Na$_2$AlGaS$_4$ (space group I$\bar{4}$) by PBEsol → volume of the unit cell 357.8 Å³, number of atoms in the cell 16
Ti$_2$TaWAl$_8$ (space group Pm) by PBEsol → volume of the unit cell (Z = 1) 185.4 Å³, volume per atom 15.45 Å³